First-principles data

Task: estimate the r²SCAN result for tetragonal NaMgAs (P4/nmm, tetragonal).
Answer: unit cell volume (6 atoms) 137.3 Å³

Q: What does rev-vdW-DF2 give for NbRe2S4Se2 (P3m1)?
A: The unit cell volume (Z = 1) is 179.7 Å³.